Task: estimate the r2SCAN+rVV10 result for amorphous GeSiSe (atomic ratio Ge:Si:Se = 40:27:33) (remark: a learned potential made the glass).
Answer: mean Born effective charge of germanium 0.83 e, mean Born effective charge of selenium -1.85 e and mean Born effective charge of silicon 0.99 e

Task: estimate the r2SCAN+rVV10 result for amorphous In12.2Sn10.6Ga9.1Zn7.5O60.6 (remark: a learned potential made the glass).
Answer: mean Born effective charge of gallium 2.98 e, mean Born effective charge of indium 3.28 e, mean Born effective charge of oxygen -2.09 e, mean Born effective charge of tin 4.01 e and mean Born effective charge of zinc 2.20 e

Q: What does r2SCAN+rVV10 give for amorphous Sn19.4Zn8.1Si5.5In3.7O63.4 (remark: a learned potential made the glass)?
A: The mean Born effective charge of indium is 3.34 e, the mean Born effective charge of oxygen is -2.00 e, the mean Born effective charge of silicon is 3.42 e, the mean Born effective charge of tin is 3.99 e and the mean Born effective charge of zinc is 2.22 e.

Q: What does r2SCAN+rVV10 give for amorphous Ti3.3Te30O66.7 (remark: a learned potential made the glass)?
A: The mean Born effective charge of oxygen is -2.24 e, the mean Born effective charge of tellurium is 4.38 e and the mean Born effective charge of titanium is 5.10 e.